Calculated properties

MgVP2O7 [P-1] | r²SCAN+U shifted to the HSE06 gap | static refractive index n(0) 1.68 | optical permittivity ε_opt 2.81 | refractive index at 589 nm 1.69 | zero-frequency electronic birefringence Δn(0) 0.013 | 589 nm birefringence 0.014 | Abbe value 69
ScKGeBr6 [No. 163] | r²SCAN+rVV10 shifted to the HSE06 gap | static refractive index n(0) 1.98 | optical permittivity ε_opt 3.93 | refractive index at 589 nm 2.07 | zero-frequency electronic birefringence Δn(0) 0.086 | 589 nm birefringence 0.120 | Abbe value 15